First-principles data

* GaN, chlorine hopping between interstitial positions, q = +1: CCSD(T) embedded in RPA+ (remark: this method missed its lab check) migration barrier (in all three dimensions) 1.18 eV
* AlN, Vac_N-mediated S_N diffusion, q = +2: r²SCAN (remark: The guest and the vacancy have formal charges of one sign, so they may repel, and be kept together only by the definition; this method missed its lab check) migration barrier (within the (0 0 1) plane) 4.79 eV